Calculated properties

crystal  symmetry  functional  threshold energy for direct absorption of 1 per micrometer [eV]  calculated absorption threshold measured from the band-gap energy [eV]  threshold energy for direct absorption of 10 per micrometer [eV]  α_direct at λ = 589 nm [per μm]  theoretical maximum power conversion efficiency of a 0.5 μm thick solar cell from direct absorption [%]
Ca2LaTaO6  Pc  r2SCAN shifted to the HSE06 gap  5.99  0.23  6.17  0.00  0.0
MgAl2S4  R-3m  r2SCAN+rVV10 shifted to the HSE06 gap  4.21  1.23  4.89  0.00  0.8
KCaBr3  Pnma  r2SCAN+rVV10 shifted to the HSE06 gap  6.02  0.04  6.44  0.00  0.0
TlAlMo2O8  P-3m1  r2SCAN shifted to the HSE06 gap  5.41  0.16  5.48  0.00  0.0
Li2Sr6Cr2ON8  P-1  r2SCAN shifted to the HSE06 gap  2.81  0.04  3.10  0.00  6.8
Li2InGaO4  P2/m  r2SCAN shifted to the HSE06 gap  5.00  0.45  5.49  0.00  0.0
gamma-MgH2  -  r2SCAN shifted to the HSE06 gap  5.48  0.75  5.93  0.00  0.0
RbAgLaCl5  C2/c  r2SCAN+rVV10 shifted to the HSE06 gap  5.05  0.08  5.29  0.00  0.0
BiB2O4(OH)  P31  r2SCAN shifted to the HSE06 gap+SOC  4.36  0.04  4.76  0.00  0.0
C15H19AgBrN3O  P-1  r2SCAN+rVV10 shifted to the HSE06 gap  4.20  0.39  5.45  0.00  0.1
Cs2AuF4  P4/mmm  r2SCAN shifted to the HSE06 gap  2.94  0.04  6.05  0.00  0.7
C14H18O3  P21  r2SCAN+rVV10 shifted to the HSE06 gap  4.53  0.15  5.27  0.00  0.0